Computed values

Task: estimate the PET-OMat-S (machine-learned potential) result for Sc8SiC5 (space group I-4).
Answer: mean atomic volume 15.7 Å^3/atom

Task: estimate the r2SCAN result for Zr2PdIn (space group P4/mmm).
Answer: worst-axis ρ0λ 13.9 ×10⁻¹⁶ Ω m²

Task: estimate the r2SCAN+rVV10 result for a neutral Cd vacancy in Cd5TeS4 (space group I-4m2) (site 4e at 0 0 0.19, Cd-rich).
Answer: change in total magnetic moment 0.0 Bohr magnetons

Q: What does r2SCAN and r2SCAN+rVV10 give for triclinic Ga2ZnTe2Se2 (space group P1) (remark: signs depend on the cell's orientation)?
A: The ionic contribution to the electro-optic coefficient r63 is 0.10 pm/V, the ionic contribution to the electro-optic coefficient r52 is 0.23 pm/V, the ionic contribution to the electro-optic coefficient r41 is 0.28 pm/V, the ionic contribution to the electro-optic coefficient r43 is 0.36 pm/V, the ionic contribution to the electro-optic coefficient r32 is 0.17 pm/V and the ionic contribution to the electro-optic coefficient r22 is 0.33 pm/V.

Q: What does HISS give for Pd2Cu2Sn (space group I4mm)?
A: The density of states N(E) averaged over approximately EF ± 0.2 eV is 0.245 states/eV per atom.

Q: What does HISS give for hexagonal TiS (titanium(II) sulfide) (space group P63/mmc) (remark: doubtful: the average over energy may be far from the value at the Fermi level itself, and can even change the other way)?
A: The density of states N(E) averaged over approximately EF ± 0.2 eV is 0.336 states/eV per atom.

Q: What does r2SCAN+U shifted to the HSE06 gap give for triclinic SnVO5P (space group P-1)?
A: The theoretical energy difference ΔE (absorption onset minus band gap) is 0.10 eV, the E_onset (direct absorption, α = 10/μm) is 3.64 eV, the α_direct at λ = 589 nm is 0.00 per μm and the photovoltaic efficiency limit of a 0.5 μm film from direct optical transitions is 12.5 %.

Task: estimate the r2SCAN with HSE06 band edges result for aluminum on the tin site in monoclinic SnHf3O8 (space group P2).
Answer: zero-phonon line energy E_ZPL for capture of an electron by the defect with charge 0 4.06 eV, lattice reorganization energy λ (e⁻ capture, initial q = 0) 1.44 eV, ⟨ħω⟩ (e⁻ capture, initial q = 0) 51 meV, lower bound on the Huang–Rhys factor S for electron capture in charge state 0 28.4, classical electron capture barrier for charge state 0 1.18 eV and peak photon energy emitted if electron capture by the 0 charge state is radiative 2.61 eV